DFT results

Crystal  Space group  System  Method  Remark  Result
Ca6TiO8  Fm-3m  -  r²SCAN + SOC  -  SOC-induced split-off energy of the valence band 0.039 eV; spin splitting of the valence band 0.00 meV; linear spin-splitting coefficient for holes 0.00 eV Å; CB split-off energy 0.023 eV; conduction-electron spin splitting 0.00 meV
Ba3CaZn2  P4/mmm  -  r2SCAN  -  modulus of rigidity 11.6 GPa; Young modulus 28.3 GPa; Poisson coefficient 0.22; density 4.00 g cm⁻³; hydrostatic bulk modulus 16.9 GPa; universal elastic anisotropy (A_U) 0.08
Ba3Zn2P4  C2/m  -  HSE06  -  calculated smallest direct gap 0.31 eV; calculated band gap with SOC 0.18 eV; calculated direct band gap with SOC 0.31 eV
Na2BeB2O5  C2/c  at 300 K  r2SCAN  -  median mean free path of heat-carrying phonons 8.8 nm; median v_g of heat-carrying phonons 3.1 km/s; median lifetime of heat-carrying phonons 2.6 ps
HfZnGe2  P4/nmm  -  r2SCAN  -  average imaginary part of the interband relative permittivity (800–2500 nm) 37
Tl2CuAsO4  P21  -  r2SCAN  -  conduction-band effective mass 0.72 m0
CaZn2In2  I4/mmm  -  r2SCAN  metallic, and in good metals electrons carry most of the heat  B/G 1.99; longitudinal sound velocity 3.95 km/s; transverse acoustic velocity 2.17 km/s; average speed of sound 2.42 km/s; Debye temperature (Θ_D) 256 K; κ_L,min 0.58 W m⁻¹ K⁻¹
Cs2PdI2Cl4  I4/mmm  -  r2SCAN  -  slope of the CB edge energy vs. temperature at T = 300 K in a fixed cell -0.23 meV/K; zero-point renormalization of the conduction band minimum at fixed lattice parameters -43 meV; CB edge energy shift ΔE_c at 300 K excluding lattice expansion -95 meV
Fe2MnAl  F-43m  -  r2SCAN  -  interband ε_2 at 3 eV 14; interband ε_2 at 5 eV 6.1
Ag3VTe4  Pmn2_1  -  r2SCAN  -  E_g (r2SCAN, no SOC) 0.21 eV
LaPtZnGe2  P4/nmm  -  r2SCAN  metallic, and in good metals electrons carry most of the heat  B/G 2.26; longitudinal sound velocity 4.21 km/s; transverse acoustic velocity 2.22 km/s; average speed of sound 2.48 km/s; Debye temperature (Θ_D) 273 K; κ_L,min 0.66 W m⁻¹ K⁻¹
Cu2HgPbS4  I-42m  +2% biaxial strain in the (001) plane  HSE06  without LO-TO splitting  top zone-centre optical mode 311 cm-1
VWHg(001) slab  P4/nmm  -  r2SCAN  -  E_surf 0.61 J m⁻²
Ag2ZnIn2S5  Cm  -  r2SCAN  -  C46 -4.5 GPa
MgZnInBr5  C2/c  -  r²SCAN+rVV10  -  abs(C_Q) for Zn 3.78 MHz; highest-frequency Zn NQR line 1.13 MHz; principal EFG component V_zz at the In site 5.20 ×10²¹ V/m²; indium electric field gradient (EFG) asymmetry parameter 0.01; abs(C_Q) for In 97.0 MHz; highest-frequency In NQR line 16.2 MHz
Al3TiN4  Pm-3m  (210) surface, ending in TiN (out of AlTiN2) over Al2N2  r2SCAN  -  vacuum work function 2.77 eV